Calculated properties

| Compound | Space group | Theory | RI at 589 nm (28° from the c axis) | Refractive index for 589 nm light polarised parallel to the b-axis | Refractive index at 589 nm for light polarized at 24° to a |
|---|---|---|---|---|---|
| GaHCl2 | C2/c | r2SCAN+rVV10 shifted to the HSE06 gap | 1.75 | 1.77 | 1.78 |